First-principles data

Compound & Space group & Theory & Result \\
\hline
Au$_4$In$_3$Si & Pmm2 & DFT-r2SCAN & average Bader charge of Au -0.73 e; average Bader charge of In 0.78 e; average Bader charge of Si 0.55 e \\
MnCoSb & Fm$\bar{3}$m & DFT-r2SCAN & average Bader charge of Mn 0.68 e; average Bader charge of Co -0.41 e; average Bader charge of Sb -0.28 e \\
FrRbAg2Te2 & P-3m1 & r2SCAN+rVV10 & average Bader charge of Fr 0.75 e; average Bader charge of Rb 0.77 e; average Bader charge of Ag 0.01 e; average Bader charge of Te -0.77 e \\
MgCoAs$_2$O$_7$ & P2$_1$/c & r2SCAN+U & average Bader charge of Mg 1.78 e; average Bader charge of Co 1.47 e; average Bader charge of As 2.88 e; average Bader charge of O -1.29 e \\
Ni$_9$Pt$_2$Sb & P4/mmm & DFT-r2SCAN & average Bader charge of Ni 0.12 e; average Bader charge of Pt -0.69 e; average Bader charge of Sb 0.30 e \\
La$_4$YAu$_5$ & P4/mmm & DFT-r2SCAN & average Bader charge of La 1.48 e; average Bader charge of Y 1.75 e; average Bader charge of Au -1.54 e \\
CuSeS & Pmn2$_1$ & DFT-r2SCAN & average Bader charge of Cu 0.61 e; average Bader charge of Se -0.11 e; average Bader charge of S -0.50 e \\
TaNb$_2$Mo$_5$ & I4/mmm & DFT-r2SCAN & average Bader charge of Ta 0.57 e; average Bader charge of Nb 0.60 e; average Bader charge of Mo -0.35 e \\
RbRa$_2$IO$_6$ & R$\bar{3}$ & DFT-r2SCAN & average Bader charge of Rb 0.84 e; average Bader charge of Ra 1.66 e; average Bader charge of I 3.60 e; average Bader charge of O -1.30 e \\
CsBaVS4 & Pnma & r2SCAN+rVV10 & average Bader charge of Cs 0.83 e; average Bader charge of Ba 1.52 e; average Bader charge of V 1.59 e; average Bader charge of S -0.98 e \\
LiSrBi & Pnma & r2SCAN+rVV10 & average Bader charge of Li 0.86 e; average Bader charge of Sr 1.36 e; average Bader charge of Bi -2.22 e \\
Cr2P3TeO12 & Cc & r2SCAN+U & average Bader charge of Cr 2.02 e; average Bader charge of P 3.90 e; average Bader charge of Te 1.89 e; average Bader charge of O -1.47 e \\
MnRhP & Pnma & DFT-r2SCAN & average Bader charge of Mn 0.95 e; average Bader charge of Rh -0.39 e; average Bader charge of P -0.56 e \\
TlMoO$_2$(PO$_4$) & Fddd & DFT-r2SCAN & average Bader charge of Tl 0.89 e; average Bader charge of Mo 2.83 e; average Bader charge of P 3.88 e; average Bader charge of O -1.27 e \\
NaSrMnH$_6$ & F$\bar{4}$3m & DFT-r2SCAN & average Bader charge of Na 0.86 e; average Bader charge of Sr 1.53 e; average Bader charge of Mn 0.88 e; average Bader charge of H -0.55 e \\
YBiO2Br2 & P4mm & r2SCAN+rVV10 & average Bader charge of Y 2.20 e; average Bader charge of Bi 1.88 e; average Bader charge of O -1.33 e; average Bader charge of Br -0.71 e \\
Ba$_4$Nb$_4$O$_{11}$ & Cmmm & DFT-r2SCAN & average Bader charge of Ba 1.50 e; average Bader charge of Nb 2.18 e; average Bader charge of O -1.34 e \\
K8Sb2Se & Immm & r2SCAN+rVV10 & average Bader charge of K 0.72 e; average Bader charge of Sb -2.08 e; average Bader charge of Se -1.59 e \\
TiPd3In2 & P4/mmm & DFT-r2SCAN & average Bader charge of Ti 1.54 e; average Bader charge of Pd -0.85 e; average Bader charge of In 0.51 e \\
Ba$_2$NiPo$_3$O$_{12}$ & R$\bar{3}$m & DFT-r2SCAN & average Bader charge of Ba 1.70 e; average Bader charge of Ni 1.53 e; average Bader charge of Po 2.84 e; average Bader charge of O -1.12 e \\
TlBiSnBr$_6$ & P4$_2$nm & r2SCAN+rVV10 & average Bader charge of Tl 0.70 e; average Bader charge of Bi 1.53 e; average Bader charge of Sn 1.23 e; average Bader charge of Br -0.58 e \\
Y$_4$PtSeS$_2$ & P2/m & DFT-r2SCAN & average Bader charge of Y 1.78 e; average Bader charge of Pt -2.30 e; average Bader charge of Se -1.56 e; average Bader charge of S -1.63 e \\
C$_{14}$H$_{16}$Cl$_2$PtS$_2$ & P$\bar{1}$ & r2SCAN+rVV10 & average Bader charge of Pt 0.43 e; average Bader charge of C -0.06 e; average Bader charge of H 0.08 e; average Bader charge of S 0.15 e; average Bader charge of Cl -0.53 e \\
Hf2NbGe6 & C222 & DFT-r2SCAN & average Bader charge of Hf 1.42 e; average Bader charge of Nb 0.95 e; average Bader charge of Ge -0.63 e \\
Ti$_2$Ni$_9$Ge & P4/mmm & DFT-r2SCAN & average Bader charge of Ti 1.46 e; average Bader charge of Ni -0.34 e; average Bader charge of Ge 0.19 e \\
MgRuZn$_3$ & P2/m & DFT-r2SCAN & average Bader charge of Mg 1.58 e; average Bader charge of Ru -1.01 e; average Bader charge of Zn -0.19 e \\
MgScAlO4 & R3m & DFT-r2SCAN & average Bader charge of Mg 1.74 e; average Bader charge of Sc 2.12 e; average Bader charge of Al 2.58 e; average Bader charge of O -1.61 e \\
CuAlTeSe & Cc & DFT-r2SCAN & average Bader charge of Cu 0.32 e; average Bader charge of Al 2.09 e; average Bader charge of Te -1.11 e; average Bader charge of Se -1.31 e \\
BaGaH$_5$ & P2$_1$ & DFT-r2SCAN & average Bader charge of Ba 1.50 e; average Bader charge of Ga 1.11 e; average Bader charge of H -0.52 e \\
C$_{10}$H$_{16}$O$_4$ & P$\bar{1}$ & r2SCAN+rVV10 & average Bader charge of C 0.31 e; average Bader charge of H 0.10 e; average Bader charge of O -1.16 e \\
Zn$_2$V$_3$O$_8$ & C2/m & r2SCAN+U & average Bader charge of Zn 1.41 e; average Bader charge of V 2.19 e; average Bader charge of O -1.17 e \\
Pd15AuSn4 & P4/mmm & DFT-r2SCAN & average Bader charge of Pd -0.22 e; average Bader charge of Au -0.19 e; average Bader charge of Sn 0.89 e \\